Calculations on Ga4Al2SbAs5 [C2] with r²SCAN (remark: doubtful: the cell and its end members may not have kept one structure) yield an energy of mixing ΔE_mix (reference states: Ga2AlSb3 and Ga2AlAs3, both in space group F222) of 13.54 meV/atom.